TiTaPd$_{6}$ in P4/mmm; r2SCAN; calculated energy gap including spin-orbit interaction 0.00 eV
rock-salt MgS, P-on-S substitution; r2SCAN with HSE06 band edges; unpaired electron number in the q = +3 state 0.00; unpaired electron number in the q = +1 state 0.00; unpaired electron number in the q = 0 state 1; unpaired electron number in the q = -1 state 0.00
SnSe in Fmm2; r2SCAN+rVV10; Sn 5s partial density of states at the Fermi level per eV per Sn atom 0.020; Sn 5p partial density of states at the Fermi level per eV per Sn atom 0.040; Se 4p partial density of states at the Fermi level per eV per Se atom 0.024
Ta$_{3}$ZrW$_{2}$ in P4/mmm; HSE06; lowest optical-branch frequency at the BZ center (negative for an imaginary mode) 50.85 cm^-1
CuHg$_{2}$AlS$_{4}$ in I$\bar{4}$; rev-vdW-DF2 (remark: doubtful: the gap is so narrow that the bands may be crossed or inverted); calculated minimum direct energy gap 0.114 eV
W$_{3}$Te$_{2}$Se$_{2}$S$_{2}$ in P3m1; r2SCAN+rVV10; first-order pressure coefficient of the electronic gap 1.1 meV/GPa; calculated V(dE_g/dV) -0.04 eV; calculated direct band gap deformation potential ∂E$_{g}$,dir/∂ln V -1.33 eV; bulk modulus B 34.5 GPa
GdCuO$_{3}$ in R$\bar{3}$c; r2SCAN+U; bulk modulus 186 GPa
InGeTe$_{3}$ in P$\bar{3}$1m, +0.5% biaxial strain in the (0001) plane; r2SCAN+rVV10; strain along the (0001) plane normal -0.419 %
Tb6Er2YSc3 in C2/m, neutral Er vacancy, Er-rich; r2SCAN (remark: Another defect let the crystal relax to a form that is 16 meV per atom lower, so the crystal is unstable at 0 K, and these numbers are for the undistorted form); defect formation energy 1.7 eV
SrY(BO$_{3}$)$_{2}$ in R$\bar{3}$; r2SCAN; on-site magnetic moment m_O 0.11 μB
In2GaCrO6 in R3; r2SCAN+U; calculated minimum direct energy gap 2.47 eV
Rb$_{2}$Mo$_{3}$O$_{9}$(SeO$_{3}$) in P6$_{3}$; r2SCAN+SOC; hole-band spin splitting 0.00 meV; SOC-induced conduction-band spin splitting 5 meV